Al₂GaInN₃P [Cm, no. 8] by DFT-PBEsol -> unit cell volume (16 atoms) 222.3 Å³
Cs2SrSe2O8 [R-3m] by DFT (LDA) -> volume of the unit cell (hexagonal axes) 643.9 Å³, number of atoms in the cell 39
Sc₆PoO₁₂ [R3̄, no. 148] by DFT-r2SCAN -> volume of the conventional unit cell (hexagonal axes, Z = 3) 668.6 Å³
Ga₈LiNa [C2/m, no. 12] by DFT-PBEsol -> cell volume V 386.8 Å³, number of formula units Z 2
La₂SmO₄Cl [P4/mmm, no. 123] by DFT-HSE06 -> conventional cell volume (8 atoms) 151.0 Å³
Ga₃CuSc₄ [R3̄m, no. 166] by DFT-r2SCAN -> unit cell volume (hexagonal axes) 438.7 Å³, number of atoms in the cell 24
Ga₂In₂Se₃Te [R3m, no. 160] by SevenNet-l3i5+D3(BJ) (machine-learned potential) -> conventional cell volume (hexagonal axes) 687.5 Å³, number of formula units Z 3
CaSiAs₂ [I4̄2d, no. 122] by HSEsol -> conventional cell volume (Z = 4) 375.7 Å³
Mn₂₃Th₆ [Fm3̄m, no. 225] by DFT-r2SCAN -> volume of the unit cell 2126 Å³, number of atoms in the cell 116, volume per atom 18.33 Å³
In₉B [P3̄1m, no. 162] by DFT-r2SCAN -> unit-cell volume 246.6 Å³, number of atoms in the cell 10, volume per atom 24.66 Å³
MoRbTeO₆ [P312, no. 149] by PET-OMat-S (machine-learned potential) -> volume of the unit cell (9 atoms) 158.6 Å³
CdGaAlSe4 [I-4] by PBEsol+D3 -> unit cell volume (Z = 2) 342.3 Å³
TiHf [C2/m, no. 12] by PET-MAD-S 1.6 (machine-learned potential) -> unit cell volume 160.9 Å³, number of atoms in the cell 8
GaTi₂Hf [P4/mmm, no. 123] by DFT-HSE06 -> unit cell volume (Z = 1) 69.36 Å³, volume per atom 17.34 Å³
GeCl₂ (germanium(II) chloride) [Pnma, no. 62] by rev-vdW-DF2 -> cell volume V 298.8 Å³, number of formula units Z 4
BeHf [Cmcm, no. 63] by DFT-r2SCAN -> unit cell volume (8 atoms) 124.1 Å³